{"formula": "AgCd3Br8", "sg": "C2/m", "xc": "r2SCAN+rVV10", "hull distance [meV per atom]": 18, "E_coh per atom [eV atom⁻¹]": 2.43, "D(EF) [per eV per atom]": 0.14, "band-structure Sommerfeld coefficient γ_band [mJ/(mol K²)]": 3.8, "ρ_calc [g/cm^3]": 5.31}
{"formula": "RhBiSe (001)", "sg": "P2_13", "case": "6.3 Å slab", "xc": "PBEsol+DMFT", "coefficient of the T-linear term in the electronic heat capacity [mJ/(mol K²)]": 3.219}
{"formula": "ZrRhP", "sg": "Pnma", "xc": "DFT (r2SCAN)", "specific heat capacity at 300 K [J/(g K)]": 0.307, "electronic contribution to the heat capacity [J/(mol K)]": 0.3}
{"formula": "Fe2Ir9Zn", "sg": "P4/mmm", "xc": "DFT (r2SCAN)", "hull distance [meV per atom]": 79, "E_coh per atom [eV atom⁻¹]": 6.29, "D(EF) [per eV per atom]": 0.81, "band-structure Sommerfeld coefficient γ_band [mJ/(mol K²)]": 22.9, "ρ_calc [g/cm^3]": 19.01, "E_form (SOC) [eV atom⁻¹]": -0.054}